Computed values

r2SCAN run on Ag4GaLa2Zn3 [P-4m2] finished: unit cell volume = 210.5 Å³, number of atoms in the cell = 10